Calculated properties

[PBEsol] Bi2TiO5 (Cmc21): shear modulus G = 39 GPa, Young's modulus of elasticity = 93 GPa
[r2SCAN+U] Na2FeAlO4 (P21, #4): shear modulus G = 36 GPa, Young's modulus of elasticity = 95 GPa
[r2SCAN] stannite-type Cu2FeGeSe4: shear modulus G = 27.8 GPa, Young's modulus of elasticity = 73.4 GPa, lateral contraction ratio ν = 0.32, density = 5.48 g cm⁻³, bulk modulus of elasticity = 68.1 GPa, universal elastic anisotropy index = 0.93; vs experiment: density = 5.47 g/cm³ (tetragonal, calculated from X-ray cell)
[r2SCAN] Y2Pd8As (P4/mmm, #123): shear modulus G = 53.4 GPa, Young's modulus of elasticity = 143 GPa, lateral contraction ratio ν = 0.33, density = 9.82 g cm⁻³, bulk modulus of elasticity = 143 GPa, universal elastic anisotropy index = 0.10
[r2SCAN+rVV10] K2C4O2S2·2H2O (P21/c, #14): shear modulus G = 8.8 GPa, Young's modulus of elasticity = 22.6 GPa, lateral contraction ratio ν = 0.29, density = 1.92 g cm⁻³, bulk modulus of elasticity = 17.4 GPa, universal elastic anisotropy index = 0.89
[r2SCAN+rVV10] La4SnAs2Se (P2/m, #10): shear modulus G = 36.5 GPa, Young's modulus of elasticity = 92.2 GPa, lateral contraction ratio ν = 0.26, density = 6.13 g cm⁻³, bulk modulus of elasticity = 64.7 GPa, universal elastic anisotropy index = 1.4
[r2SCAN+U] BaNiF4 (Cmc21): shear modulus G = 30 GPa, Young's modulus of elasticity = 79 GPa
[r2SCAN] BaSr3 (P4/mmm, #123): shear modulus G = 6.8 GPa, Young's modulus of elasticity = 16.9 GPa, lateral contraction ratio ν = 0.24, density = 2.88 g cm⁻³, bulk modulus of elasticity = 10.8 GPa, universal elastic anisotropy index = 3.1
[r2SCAN+rVV10] M'-type gadolinium tantalate: shear modulus G = 77 GPa, Young's modulus of elasticity = 199 GPa
[r2SCAN] LaGeSi (I-4m2, #119): shear modulus G = 16.7 GPa, Young's modulus of elasticity = 46.5 GPa, lateral contraction ratio ν = 0.39, density = 5.77 g cm⁻³, bulk modulus of elasticity = 72.5 GPa, universal elastic anisotropy index = 6.8
[r2SCAN] CdAlAsSe (R3m, #160): shear modulus G = 28 GPa, Young's modulus of elasticity = 74 GPa
[r2SCAN] VCr2B4 (Immm): shear modulus G = 222 GPa, Young's modulus of elasticity = 501 GPa
[r2SCAN] MgZn2-type ScTc2: shear modulus G = 34 GPa, Young's modulus of elasticity = 95 GPa
[r2SCAN] Mn4ZnGa (P3m1, #156): shear modulus G = 44 GPa, Young's modulus of elasticity = 113 GPa
[r2SCAN] Mn3Pd4Sn (I4/mmm): shear modulus G = 53.9 GPa, Young's modulus of elasticity = 143 GPa, lateral contraction ratio ν = 0.33, density = 9.46 g cm⁻³, bulk modulus of elasticity = 137 GPa, universal elastic anisotropy index = 1.5
[r2SCAN] BaZn2(AsO4)2 (P21/c, #14): shear modulus G = 18.8 GPa, Young's modulus of elasticity = 50.6 GPa, lateral contraction ratio ν = 0.35, density = 4.36 g cm⁻³, bulk modulus of elasticity = 52.4 GPa, universal elastic anisotropy index = 1.4